formula	symmetry	method	result
Wadsley–Roth Nb9VO25	-	DFT-r2SCAN	main component V_zz of the EFG tensor at V 4.03 ×10²¹ V/m²; V-site field-gradient asymmetry parameter 0.00; absolute value of eQV_zz/h at the vanadium nucleus 5.06 MHz; highest-frequency V NQR line 1.09 MHz
Pd2AuGa4	C2/m	DFT-r2SCAN	main component V_zz of the EFG tensor at Pd -8.34 ×10²¹ V/m²; Pd-site field-gradient asymmetry parameter 0.63; absolute value of eQV_zz/h at the palladium nucleus 133 MHz; highest-frequency Pd NQR line 37.4 MHz
CaMnF4	P4/nbm	r2SCAN+U	main component V_zz of the EFG tensor at Ca 0.36 ×10²¹ V/m²; Ca-site field-gradient asymmetry parameter 0.00; absolute value of eQV_zz/h at the calcium nucleus 0.356 MHz; highest-frequency Ca NQR line 0.076 MHz; main component V_zz of the EFG tensor at Mn -2.02 ×10²¹ V/m²; Mn-site field-gradient asymmetry parameter 0.00
RbMgCl3	P63/mmc	r2SCAN+rVV10	main component V_zz of the EFG tensor at Mg -0.095 ×10²¹ V/m²; Mg-site field-gradient asymmetry parameter 0.00; absolute value of eQV_zz/h at the magnesium nucleus 0.459 MHz; highest-frequency Mg NQR line 0.138 MHz